r2SCAN meta-GGA predicts that the O 1s core level of tungstic oxide (WO3) (#57) (reference: IrO2, in space group 136) has a binding energy with respect to the top of the valence band of 528.38 eV, a core-level shift of -1.62 eV, a core-level binding energy shift due to initial-state effects of -2.79 eV and a screening correction to the initial-state core-level shift of 1.17 eV.
r2SCAN+rVV10 predicts that Nb2GaC (0001) [P63/mmc] deposited on Cu2MgSiSe4 (110) [Pmn21] (remark: this method failed a lab check: work of separation) has a work of separation of 2.53 J/m².
r2SCAN+rVV10 gives GeSi2As3 (#12) (T/K = 600) a median MFP of heat-carrying phonons of 57 nm, a median group speed of heat-conducting phonon modes of 2.3 km s⁻¹ and a median phonon scattering time for heat-carrying modes of 20 ps.
HSE06 hybrid DFT predicts that NaCr2Cl6 (#12) has a calculated electronic band gap of 0.42 eV.